Simulation summary

According to RPA@PBEsol, CrHfCN [Fdd2] (remark: doubtful: it includes the strain energy of another functional's geometry) has a ΔE relative to the I-4m2 configuration of -3.661 meV atom⁻¹. According to optB88-vdW, AsSeCl [C2/m] (at 1 GPa) has an average volume per atom of 24 Å³/atom. At the HSE06 level, electrons in RbSmO2 [R-3m] shows a peak τ-scaled power factor σS²/τ at 300 K of 11 ×10¹⁰ W/(m K² s), a peak τ-scaled power factor σS²/τ at 600 K of 31 ×10¹⁰ W/(m K² s) and a peak τ-scaled power factor σS²/τ at 900 K of 58 ×10¹⁰ W/(m K² s). At the r2SCAN with HSE06 band edges level, a N-on-Ga antisite in InGa2N3 [Cmc21] (host decomposition products as atomic reservoirs) shows an E_form (EF at midgap) of 6.38 eV.